r2SCAN+SOC predicts that NbTi (I4/mmm, tetragonal) has a volume of the conventional unit cell of 280.8 Å³ and a number of atoms in the cell of 16.
DFT (r2SCAN) gives Cu₃BiSe₄ (Pmn2₁, orthorhombic) a unit cell volume of 373.1 Å³ and a number of atoms in the cell of 16.
DFT (LDA) predicts that CuKH₂ (I4̄2d, tetragonal) has a unit-cell volume (16 atoms) of 194.0 Å³.
DFT-PBEsol predicts that AlInP₂ (Pmm2, orthorhombic) has a volume of the conventional unit cell of 273.2 Å³ and a number of atoms in the cell of 12.
DFT (LDA) gives Al₂BiLaO₆ (R3, rhombohedral) a conventional cell volume (hexagonal axes) of 318.6 Å³ and a number of formula units Z of 3.
DFT (r2SCAN) gives GaInSc₂N₄ (Amm2, orthorhombic) a unit cell volume of 223.0 Å³ and a number of formula units Z of 2.
DFT (r2SCAN) gives VP2 (P6/mmm) a unit-cell volume (3 atoms) of 38.69 Å³.
DFT (r2SCAN) predicts that MnBe16Sn7Ge8As32 (P-4) has a unit cell volume of 1335 Å³, a number of formula units Z of 1 and a volume per atom of 20.86 Å³.
DFT (r2SCAN) gives Ga2In2P3As (Cmm2) a unit cell volume of 376.0 Å³ and a number of formula units Z of 2.
DFT (r2SCAN) predicts that AlIrZrBe (P4̄3m, cubic) has a volume of the conventional unit cell (16 atoms) of 241.0 Å³.
HSE06+D3 predicts that AlPSe (P2₁/m, monoclinic) has a cell volume of 152.3 Å³, a number of atoms in the cell of 6 and a volume per atom of 25.38 Å³.
DFT-PBEsol gives CoIrSi₄ (R3̄m, rhombohedral) a volume of the conventional unit cell (hexagonal axes, Z = 3) of 249.2 Å³ and a volume per atom of 13.85 Å³.